Computed values

CaTiP2O8 [C2/m]; GGA-PBEsol; volume of the unit cell (24 atoms): 292.7 Å³
Ho8Ir24B5 [R-3m]; r²SCAN; unit cell volume (hexagonal axes): 1666 Å³; number of formula units Z: 3; volume per atom: 15.01 Å³
TiPdSi [P-62m]; r²SCAN; volume of the conventional unit cell: 132.8 Å³; number of formula units Z: 3; volume per atom: 14.75 Å³
Zn2Al [Cmmm]; PET-MAD-S 1.6 (machine-learned potential); unit-cell volume: 178.9 Å³; number of formula units Z: 4
W3Se4STe [P1]; rev-vdW-DF2; volume of the conventional unit cell (9 atoms): 189.6 Å³
Cs2H(NH2) [Pnna]; HSE; volume of the conventional unit cell: 577.0 Å³; number of atoms in the cell: 24
tetragonal TlS [I4/mcm]; DFT-LDA; unit cell volume: 385.9 Å³; number of formula units Z: 8
V2AgZn4Ga [P4/mmm]; r²SCAN+rVV10; cell volume (8 atoms): 115.4 Å³